Computed values

BaPdSi3 (I4mm) by DFT-r2SCAN => real part of the dielectric function at 633 nm 1.4, imaginary part of the dielectric function at 633 nm 12
Ge2 Ir1 (I4/mcm) by DFT-r2SCAN => real part of the dielectric function at 633 nm 1.0, imaginary part of the dielectric function at 633 nm 17